Calculated properties

We ran PBEsol+SOC on FeCoAl2 [P4/mmm] (remark: doubtful) and found that its net moment is 0.58 μB/formula unit. When TlBiF4 [P2_1/m] is calculated with DFT (r2SCAN), the total spin moment per formula unit is 0.00 μB. We ran DFT (r2SCAN) on Mn2Pt [Immm] and found that its net magnetic moment is 0.00 μB per formula unit. We ran DFT (LDA) on CoNiSi [F-43m] (remark: another spin order may be lower) and found that its net magnetic moment is 0.58 μB per formula unit.